First-principles data

When tetragonal Ca₂Zn₃GaGe₄ (space group P4̄m2) is calculated with r2SCAN meta-GGA, the unit-cell volume is 196.2 Å³ and the number of atoms in the cell is 10.

We ran r2SCAN meta-GGA on cubic Pd₇As (space group Fm3̄m) and found that its volume of the unit cell (32 atoms) is 479.0 Å³.

We ran r2SCAN meta-GGA on tetragonal BeSnSb₂ (space group I4̄2d) and found that its unit-cell volume is 450.7 Å³ and its number of atoms in the cell is 16.

We ran r2SCAN meta-GGA on monoclinic Ca₂MnTiO₆ (space group P2₁/c) and found that its unit cell volume (20 atoms) is 213.6 Å³.

We ran r2SCAN+U on monoclinic MgTi₂₃O₄₀ (space group Cm) and found that its conventional cell volume (Z = 2) is 1514 Å³.

We ran vdW-DF3-opt1 on monoclinic TaPt₅ (space group C2/m) and found that its volume of the unit cell is 185.4 Å³ and its number of formula units Z is 2.

We ran LAK on B2 TiRu and found that its unit cell volume is 30.05 Å³ and its number of formula units Z is 1.

We ran r2SCAN+rVV10 on hexagonal MoSe (space group P6₃/m) and found that its conventional cell volume (Z = 6) is 272.9 Å³.